Calculated properties

Task: estimate the HSE06 result for a nitrogen substitutional adjacent to a sulfur substitutional (NGe–SGe) in germanium.
Answer: binding energy of the complex (E<sub>F</sub> at the VBM, positive = bound) 1.70 eV, binding energy of the complex (E<sub>F</sub> at midgap, positive = bound) 2.29 eV, binding energy of the complex (E<sub>F</sub> at the CBM, positive = bound) 1.63 eV and binding energy of the complex (neutral pair from neutral constituents, positive = bound) 2.00 eV

Task: estimate the r2SCAN shifted to the HSE06 gap + spin-orbit coupling result for monoclinic rubidium diuranate (P2<sub>1</sub>/c).
Answer: refractive index extrapolated to infinite wavelength 1.90, ε<sub>inf</sub> 3.62, index of refraction at 589 nm 1.96, Δn(λ → ∞) 0.066, birefringence at a wavelength of 589 nm 0.051 and V-number 21

Q: What does r2SCAN+rVV10 with HSE06 band edges give for Fd-3m Si(100) on Cmc21 Bi2SiO5(100)?
A: The valence band offset of the film with respect to the substrate is 2.01 eV and the conduction band offset of the film with respect to the substrate is -0.607 eV.

Task: estimate the r2SCAN+rVV10 result for a tetragonal ZnGeP<sub>2</sub>(110)/tetragonal CuGaS<sub>2</sub>(110) junction (remark: not checked against measurements).
Answer: valence band offset of the film with respect to the substrate -0.02 eV and conduction band offset of the film with respect to the substrate 0.09 eV

Task: estimate the r2SCAN+rVV10 with HSE06 band edges result for the fcc Au(110)/rhombohedral KNdTe<sub>2</sub>(10-14) contact (remark: this method failed a lab check: a barrier's change between two metals on one substrate; 4f levels left out).
Answer: electron injection barrier 0.542 eV and hole injection barrier 1.05 eV

Q: What does r2SCAN give for monoclinic Ca<sub>3</sub>Sr<sub>8</sub>Ba<sub>3</sub> (C2/m)?
A: The density is 2.59 g/cm3.

Q: What does r2SCAN give for trigonal Zr<sub>6</sub>N (P-31m) (remark: without LO-TO splitting)?
A: The maximum zone-center phonon frequency (no LO-TO splitting) is 484 1/cm.

Q: What does r2SCAN give for trigonal Ga<sub>2</sub>Au<sub>2</sub>MgBa (P-3m1)?
A: The volume per atom is 23 Å3/atom.

Q: What does SCAN give for hexagonal Ta<sub>3</sub>WSe<sub>8</sub> (P-6m2) (remark: doubtful: it includes the strain energy of another functional's geometry)?
A: The formation enthalpy is -0.8 eV/atom.

Q: What does r2SCAN give for ScZrN2 (R-3m)?
A: The ω<sub>p</sub> is 6.42 eV, the Fermi velocity v<sub>F</sub> (rms) is 8.77 ×10⁵ m/s, the ρλ is 10.8 ×10⁻¹⁶ Ω m², the smallest principal plasma frequency is 6.30 eV, the maximum plasma frequency is 6.48 eV and the resistivity–mean free path product along the best axis is 10.7 ×10⁻¹⁶ Ω m².

Q: What does r2SCAN give for YCuMnGe2 (I-4m2)?
A: The net spin moment is 0.7 μB/atom.

Q: What does r2SCAN give for YRh2Si2 (P4/nmm)?
A: The yttrium 4d density of states at the Fermi energy per eV per yttrium atom is 0.78, the rhodium 4d density of states at the Fermi energy per eV per rhodium atom is 0.39 and the silicon 3p density of states at the Fermi energy per eV per silicon atom is 0.38.